Computed values

| Formula | Space group | Case | Theory | Remark | Result |
|---|---|---|---|---|---|
| Sr3ZnSi2 | P21/c | - | r2SCAN shifted to the HSE06 gap | - | long-wavelength refractive index 3.40; ε_inf 11.5; refractive index at a wavelength of 589 nm 3.57; long-wavelength birefringence 0.591; Δn at 589 nm 0.258; threshold energy for direct absorption of 1 per micrometer 1.11 eV |
| K2TeF6 | P42/mnm | - | r2SCAN meta-GGA | - | energy above the convex hull 76 meV/atom; energy of cohesion 3.61 eV atom⁻¹; density 2.93 g/cm3; formation energy per atom including spin-orbit coupling -2.577 eV atom⁻¹ |
| IrCu3Al4 | Cmmm | - | DFT (PBEsol) | - | density of states within about 0.2 eV of the Fermi energy 0.231 states/eV per atom |
| Hf4PdCu | P4/mmm | - | r2SCAN meta-GGA | - | stiffness coefficient c11 222 GPa; stiffness coefficient c12 61.4 GPa; stiffness coefficient c13 123 GPa; stiffness coefficient c33 154 GPa; stiffness coefficient c44 73.9 GPa; stiffness coefficient c66 52.8 GPa |
| Ni5AlSe2 | I4/mmm | - | vdW-DF3-opt1 | - | calculated bandgap energy 0.0 eV |
| wollastonite-type CaGeO3 | - | neutral Ge vacancy (V_Ge), 2i, frac. coords. 0.23 0.11 0.32, μ_Ge at the Ge-rich limit | r2SCAN meta-GGA | - | net magnetic moment change Δμ 0.0 Bohr magnetons |
| Y3Ag5Al6 | Immm | - | r2SCAN meta-GGA | - | 400–700 nm absorption cross section per volume of a sphere in water in the small-particle limit 18 μm²/μm³; 700–1350 nm absorption cross section per volume of a sphere in water in the small-particle limit 4.9 μm²/μm³ |
| Sc5ZrZn4 | P4/mmm | - | r2SCAN meta-GGA | - | real part of the dielectric function at 633 nm 0.36; imaginary permittivity ε″ at 633 nm 17 |
| Li2Sc3Zr5N9 | P2/m | - | r2SCAN meta-GGA | - | net magnetic moment μ 0.0 μB/atom |
| Mg2B24C | P-4n2 | - | r2SCAN meta-GGA | - | vibrational frequency with the highest IR intensity 950 cm-1; intensity of the strongest IR band 443 km/mol; ΣI_IR 3597 km/mol; wavenumber of the highest-lying longitudinal polar phonon 1117 cm-1 |
| Fe13Co3 | P4/mmm | (101) surface | r2SCAN meta-GGA | - | DFT-r2SCAN adsorption energy of atomic hydrogen -0.77 eV; DFT-r2SCAN adsorption energy of atomic nitrogen -1.28 eV; E_ads(H) − E_ads(N) (r2SCAN) 0.51 eV |
| CrBi4Te7 | C2/m | - | HSE06 hybrid DFT | - | net magnetic moment μ 0.3 μB/atom |
| LaMo2F11 | Ibam | - | r2SCAN+U | - | m*_DOS (electrons) 4.1 m_e; NC (300 K) 2.1e+20 per cm³; E(next same-spin CB) − E(lowest CB) 0.21 eV; mh 13 m_e; effective hole mass for density of states calculations 16 m_e; 300 K effective density of valence-band states NV 1.6e+21 per cm³ |
| wurtzite-derived Mg2SbN3 | Cmc21 | - | HSE06 hybrid DFT | - | calculated bandgap energy 2.7 eV |
| BiCu6S6 | Cm | - | r2SCAN meta-GGA | - | EF-referenced center of mass of the occupied S 3p partial DOS -3.49 eV |
| Ca4Zn3Ge | R-3m | - | r2SCAN meta-GGA | - | Zn 3d PDOS per atom integrated over occupied states 10; EF-referenced center of mass of the occupied Zn 3d partial DOS -7.24 eV; Ge 4s PDOS per atom integrated over occupied states 1.8; EF-referenced center of mass of the occupied Ge 4s partial DOS -8.03 eV; Ge 4p PDOS per atom integrated over occupied states 4.2; EF-referenced center of mass of the occupied Ge 4p partial DOS -1.65 eV |
| C6Al2Cl10N2Se4 | P-1 | - | rVV10 | doubtful | electron effective mass m* 1.83 m_e |
| ordered GeS0.2Se0.8 | I4/mmm | - | BEEF-vdW | - | cell volume per atom 23 Å^3/atom |
| Zr2V3W | R-3m | - | r2SCAN meta-GGA | - | net spin moment with SOC 0.30 μB per formula unit |
| ordered InSe0.5S0.5 | P3m1 | - | r2SCAN+rVV10 | - | avg. Bader vol. (In) 28.8 Å³; avg. Bader vol. (Se) 37.9 Å³; avg. Bader vol. (S) 30.5 Å³ |
| Si4C3Ge | I-42m | +0.5% uniaxial strain along [110] | MN12-SX | - | calculated lowest direct band-gap energy E_dir 0.997 eV |
| SrHfSi2O7 | Cmcm | - | DFT-LDA | - | calculated lowest direct band-gap energy E_dir 4.648 eV |
| ordered Sn0.5Ge0.5Te | R3m | Sn vacancy (V_Sn), under the most favorable growth conditions for the defect | r2SCAN+rVV10 with HSE06 band edges | Its formation energy is below zero at every Fermi level, so either the crystal takes up this defect in bulk, or a competing phase that would limit it isn't listed | charge-state 0 formation energy (EF at the VB maximum) -0.27 eV; charge-state -1 formation energy (EF at the VB maximum) -0.26 eV; charge-state -2 formation energy (EF at the VB maximum) -0.23 eV |
| amorphous Ti0.39Al0.37Hf0.24O1.81 | - | - | r2SCAN+rVV10 | a learned potential made the glass | clamped-ion relative permittivity 4.22; static dielectric constant κ 17.6 |